[r2SCAN0] Na6Tb8O12(O2)3 in P2_1/c (remark: 4f moments left out): net magnetic moment per formula unit = 0.00 μB
[DFT-r2SCAN] CoPd3 in R-3m: net magnetic moment per formula unit = 3.02 μB
[DFT-r2SCAN] RaAl3Si in P4/nmm: net magnetic moment per formula unit = 0.00 μB
[DFT-r2SCAN] CdZn26S27 in F-43m: net magnetic moment per formula unit = 0.00 μB